HSE06 gives Na$_{2}$CuAs (Cmcm) (+2% axial strain in the [001] direction) a lowest optical phonon frequency at Γ (imaginary shown as negative) of 88.64 cm⁻¹.